crystal	space group	case	theory	result
La4RuCu	C2/c	-	r2SCAN meta-GGA	interband ε2 (0.5 eV) 100; interband ε2 (0.75 eV) 61; interband ε2 (1 eV) 48; interband ε2 (1.25 eV) 37; interband ε2 (1.5 eV) 28; interband ε2 (2 eV) 19
Ac2Ir3Sn5	Ibam	-	r2SCAN meta-GGA	density 11.36 g/cm³; energy above competing phases 14 meV/atom; cohesive energy 5.12 eV/atom; states at Fermi level 0.46 per eV per atom
Ag2CdGeTeSe3	Cm	Se on Te's site, in the growth that favours it most	r²SCAN+rVV10 with HSE06 band edges	formation energy with Fermi level in mid gap -0.08 eV
SrBiO3	C2/m	-	HSE06 + spin-orbit coupling	undoped carriers of each sign (600 K) 6.1e+15 per cm³; undoped carriers of each sign (900 K) 2.7e+17 per cm³
ZnPt2AuO6	No. 65	-	r2SCAN meta-GGA	resistivity times mean free path along worst axis 93.9 ×10⁻¹⁶ Ω m²
LaAuCuGaSn	P4/nmm	1 + 1 superlattice	DFT (PBEsol)	volume 20.5 Å³ per atom
LaPdPt2	No. 123	-	r2SCAN meta-GGA	interband ε2 (0.5 eV) 3.7; interband ε2 (0.75 eV) 3.9; interband ε2 (1 eV) 2.5; interband ε2 (1.25 eV) 2.6; interband ε2 (1.5 eV) 8.0; interband ε2 (2 eV) 22
SrCaCu2	R3m	-	r²SCAN+rVV10	exfoliation energy 50.0 meV/Å²; exfoliation energy 191 meV/atom; layer states at Fermi level 0.64 per eV per atom; layer step in vacuum level 0.08 eV; layer thickness between outermost nuclei 3.76 Å
Y2S3 (10-1)/Rb2S3 (110) stack	-	-	r²SCAN+rVV10	work of separation 0.423 J/m²; shortest distance across 2.79 Å; interface dipole 1.03 eV
K6GaAs3	No. 11	-	r²SCAN+rVV10	hole mass (at 3° from the normal to the ab plane) 1.5 m_e; hole mass (along b) 3.3 m_e; hole mass (at 3° from a) 3.7 m_e
LiSmP4O12	No. 15	-	r2SCAN meta-GGA	bulk modulus 60 GPa
CsRbNaF3	No. 11	-	r2SCAN meta-GGA	quadrupole coupling size (Rb) 4.71 MHz; highest NQR line (Rb) 2.47 MHz; field gradient Vzz (Na) -0.45 ×10²¹ V/m²; field gradient's asymmetry (Na) 0.69; quadrupole coupling size (Na) 1.14 MHz; highest NQR line (Na) 0.615 MHz
GeSi2	No. 74	-1% uniaxial strain along [010]	r²SCAN0	calculated band gap 1.67 eV
V4O7F5	P1	-	r²SCAN+U	electron mass (along [110]) 0.62 m_e; electron mass (at 2° from [101]) 27 m_e
Cs4GeTe6	P21/c	-	r²SCAN+rVV10	electron mass (along b) 0.67 m_e; electron mass (normal to the bc plane) 1.1 m_e; electron mass (along c) 1.5 m_e
In0.5625Al0.3125Ga0.125As/In0.375Ga0.625As0.8125Sb0.1875 heterojunction, strained to InP (001)	-	-	HSE06 + spin-orbit coupling	electron barrier from the first layer into the second -0.207 eV; hole barrier from the first layer into the second -0.357 eV; calculated first layer's gap 1.069 eV; calculated second layer's gap 0.505 eV
Hf4ZnAl	No. 12	-	r2SCAN meta-GGA	interband ε2 (0.5 eV) 24; interband ε2 (0.75 eV) 19; interband ε2 (1 eV) 24; interband ε2 (1.25 eV) 27; interband ε2 (1.5 eV) 21; interband ε2 (2 eV) 25
Sc6PtGa5	No. 65	-	r2SCAN meta-GGA	absorption of a small sphere in water (400 to 700 nm) 15 μm²/μm³; absorption of a small sphere in water (700 to 1350 nm) 4.7 μm²/μm³
CuAlTeSe	I212121	-	r2SCAN meta-GGA	mean Bader basin volume (Cu) 16.2 Å³; mean Bader basin volume (Al) 7.5 Å³; mean Bader basin volume (Te) 40.4 Å³; mean Bader basin volume (Se) 33.7 Å³
MgCdZn2S4	I-42m	electrons	r²SCAN + spin-orbit coupling	Seebeck coefficient at 900 K (doping 1e+18 per cm³) -444 μV/K; Seebeck coefficient at 900 K (doping 1e+19 per cm³) -251 μV/K; Seebeck coefficient at 900 K (doping 1e+20 per cm³) -95 μV/K
Ba3P4 (010)/Ge (110) stack	-	-	r²SCAN+rVV10	work of separation 1.12 J/m²; shortest distance across 2.39 Å; interface dipole -1.79 eV
SrCaMnTiO6	No. 28	-	r²SCAN+U shifted to the HSE06 gap	refractive index at long wavelengths 2.39; electronic permittivity 5.72; refractive index at 589 nm 2.61; birefringence at long wavelengths 0.069; birefringence at 589 nm 0.168; onset of direct absorption at 1 per μm 2.41 eV
cubic ZrO2 (110) covered by CdAs2O6 (10-10)	-	-	r²SCAN+rVV10 with HSE06 band edges	valence offset (film less substrate) -0.91 eV; conduction offset (film less substrate) -1.68 eV
Li2S (110)/cubic GaN (110) stack	-	-	r²SCAN+rVV10	work of separation 0.924 J/m²; shortest distance across 2.02 Å; interface dipole -0.676 eV
C16H14FeN5O3S	No. 2	-	r²SCAN+rVV10	mean Bader charge (Fe) 1.25 e; mean Bader charge (C) 0.21 e; mean Bader charge (O) -0.71 e; mean Bader charge (N) -0.81 e; mean Bader charge (H) 0.14 e; mean Bader charge (S) -0.35 e
SrLa2	No. 164	-	r2SCAN meta-GGA	width of hyperbolic range 0.00 eV; mean interband ε2 from 800 to 2500 nm 36
MgZn2Te3	No. 119	(100) surface plane, 6.5 Å film	HSE06 hybrid DFT	surface electron affinity 3.30 eV
Ti3Ni12Al	P4/mmm	-	r2SCAN meta-GGA	field gradient Vzz (Al) -0.05 ×10²¹ V/m²; field gradient's asymmetry (Al) 0.00; quadrupole coupling size (Al) 0.176 MHz; highest NQR line (Al) 0.053 MHz
Cu15ZnAl4	No. 123	-	r2SCAN meta-GGA	permittivity at 633 nm (ε1) -11; permittivity at 633 nm (ε2) 2.2
InGa3As3Bi	Cm	-	DFT (PBEsol)	density of states within about 0.4 eV of the Fermi level 0.194 states/eV per atom
lutetium titanate (Lu2Ti2O7)	No. 12	+1.5% uniaxial strain along [001]	PBEsol+DMFT	largest lasting moment of a d shell in the paramagnet 0.040 μB; largest instantaneous moment of a d shell 1.195 μB
NaLi6IrO6	No. 12	-	r2SCAN meta-GGA	mean electron mass 11.00 electron masses